DFT results

Crystal  Space group  Method  Result  lab value
Li3CeNp2Se6  C2/m, No. 12  DFT-r2SCAN  magnetization 0.35 T  -
Ca2AgIn  Fm-3m, No. 225  MACE-MPA-0 (machine-learned potential)  B0 31 GPa  -
Ba3MgTaNbO9  P3m1, No. 156  DFT-r2SCAN  ΔE(VB1–VB2) 0.00 eV  -
InPaO4  I4_1/amd, No. 141  DFT-r2SCAN  calculated minimum direct energy gap 2.90 eV  -
AgPbInCl6  P-31c, No. 163  r2SCAN+rVV10  In NQCC (absolute value) 0.807 MHz; highest-frequency In NQR line 0.134 MHz; main component Vzz of the EFG tensor at Cl 11.2 ×10²¹ V/m²; EFG asymmetry (Cl) 0.84; Cl NQCC (absolute value) 22.1 MHz; highest-frequency Cl NQR line 12.3 MHz  -
As2Se3  P-1, No. 2  r2SCAN+rVV10  band gap pressure coefficient -174 meV/GPa; calculated V(dE_g/dV) 2.71 eV; calculated volume deformation potential of the minimum direct band gap 2.40 eV; B 15.5 GPa  As2Se3 (amorphous): bulk modulus = 14.038 GPa (298 K, isothermal, ultrasonic interferometry); As2Se3 (phase not stated): pressure slope of the gap = -140 meV/GPa (single crystal, 298 K, optical gap, hydrostatic)
Na5TiCl8  Cmmm, No. 65  DFT-HSE06  largest sphere-integrated Ti moment magnitude 0.83 Bohr magnetons  -
ScRhBi  F-43m  DFT-r2SCAN  R at λ = 450 nm 45 %; R at λ = 550 nm 42 %; R at λ = 633 nm 39 %; R at λ = 650 nm 38 %  -